MnFeNiGa [F-43m, cubic] by MACE-MPA-0 (machine-learned potential) -> volume of the conventional unit cell (Z = 4) 194.2 Å³
MoFeIr2 [P4/mmm, tetragonal] by optB86b-vdW -> unit cell volume 54.30 Å³, number of formula units Z 1, volume per atom 13.57 Å³